DFT results

| Crystal | Space group | Case | Method | Result |
|---|---|---|---|---|
| rhombohedral InScS2 (11-20) surface | R-3m | 7.4 Å film | DFT (r2SCAN) | surface ionization energy 4.83 eV |
| K3BS3 | P21/c | (001) surface, ending in K over KS, from the bulk band edges | r2SCAN+rVV10 | surface ionization energy 4.06 eV |
| orthorhombic CuScSrTe3 (110) surface | Cmcm | 4.0 Å film | GAM | surface ionization energy 4.53 eV |
| tetragonal SnGe4 (100) surface | I4_1/a | 9.2 Å film, hydrogen-capped | DFT (r2SCAN) | surface ionization energy 4.89 eV |
| chalcopyrite MgSiAs2 | I-42d | (001) surface, ending in half a plane of As over MgSi, from the bulk band edges | DFT (r2SCAN) | surface ionization energy 5.54 eV |
| HgNiO2 | R-3m | (01-12) surface | r2SCAN+U | surface ionization energy 5.27 eV |
| tetragonal AlInP2 (110) surface | I-42d | 8.0 Å film | WC | surface ionization energy 5.49 eV |
| KAsO3 | P212121 | (001) surface, ending in O over K, from the bulk band edges | hybrid DFT (HSE06) | surface ionization energy 7.89 eV |
| rhombohedral Ru3Ti2As2 (10-11) surface | R3m | top layer half a layer of As, then Ru, Ti, Ru, As and Ru, from the bulk band edges | hybrid DFT (HSE06) | surface ionization energy 4.20 eV |
| triclinic AgB2S4O16 (110) surface | P-1 | top layer O, then half a layer of O, S (out of SO), O (out of SO), half a layer of O, O, B, S, O and O, from the bulk band edges | hybrid DFT (HSE06) | surface ionization energy 10.34 eV |
| tetragonal BiAgBa (100) surface | P4/nmm | 5.0 Å film | DFT (LDA) | surface ionization energy 2.63 eV |
| orthorhombic SnCr2TeO8 (112) surface | Cmmm | top layer 4 O, then Cr2SnTe, from the bulk band edges | r2SCAN+U | surface ionization energy 6.79 eV |
| triclinic NbFeF6 (01-1) surface | P-1 | top layer F, then 2 F, from the bulk band edges | r2SCAN+U | surface ionization energy 5.16 eV |
| benitoite-type TiBaSi3O9 (0001) surface | - | top layer half a layer of BaTi, then 3 O, from the bulk band edges | DFT (r2SCAN) | surface ionization energy 3.97 eV |
| monoclinic Be2MgS3 (33-1) surface | Cc | top layer S, then MgBe2S, from the bulk band edges | DFT (r2SCAN) | surface ionization energy 6.65 eV |
| tetragonal Ti3ZrSr4O12 (001) surface | P4/mmm | top layer SrO, then TiO2, SrO, TiO2, SrO and ZrO2, from the bulk band edges | DFT (r2SCAN) | surface ionization energy 3.79 eV |
| orthorhombic BeGeP2 (120) surface | Pna2_1 | - | DFT (r2SCAN) | surface ionization energy 5.33 eV |
| cubic SrN2O6 (110) surface | Pa-3 | top layer half a layer of O, then NO2, from the bulk band edges | hybrid DFT (HSE06) | surface ionization energy 9.17 eV |
| rhombohedral Ga3InPAs3 (11-20) surface | R3m | 6.1 Å film | HSEsol+SOC | surface ionization energy 5.50 eV |
| Cu2InAlS4 | I-42m | (100) surface, ending in 2 S over Cu2InAl, from the bulk band edges | DFT (r2SCAN) | surface ionization energy 4.69 eV |
| T′-La2CuO4 | I4/mmm | (001) surface, ending in half a plane of CuO2 over La, from the bulk band edges | hybrid DFT (HSE06) | surface ionization energy 6.92 eV |
| MnNaRb2F6 | - | film, in (100) orientation,, about 12 Å thick | DFT (r2SCAN) | ionization energy 5.35 eV |
| BaMg2Si2O7 | C2/c | (001) surface, ending in MgO over O, from the bulk band edges | hybrid DFT (HSE06) | surface ionization energy 7.11 eV |
| monoclinic Rb4P2S6·6H2O (100) surface | P2_1/c | top layer half a layer of H, then H, O, H, O, H, half a layer of H and Rb, from the bulk band edges | hybrid DFT (HSE06) | surface ionization energy 4.97 eV |